Simulation summary

[r²SCAN and r²SCAN+rVV10] MgCaBaSbAs in Cmc2_1: highest polar longitudinal frequency = 296 cm-1
[r²SCAN] Ag5SbS4 in Cmc21: highest polar longitudinal frequency = 345 cm-1